Computed values

- Hf-Mn-Fe-Co compound Hf4Mn2Fe5Co (space group C2/m): DFT (PBEsol) cell volume V (Z = 2) 323.6 Å³
- wurtzite cadmium monosulfide (space group P6_3mc): PET-OMAD-S (machine-learned potential) conventional cell volume 99.01 Å³, number of atoms in the cell 4, volume per atom 24.75 Å³
- nickel gallium germanide (Ni3Ga2Ge) (space group C2/m): DFT (r2SCAN) cell volume 633.1 Å³, number of formula units Z 8
- magnesium niobium molybdenum oxide (Mg2NbMoO6) (space group R3): r2SCAN+U volume of the conventional unit cell (hexagonal axes) 332.7 Å³, number of atoms in the cell 30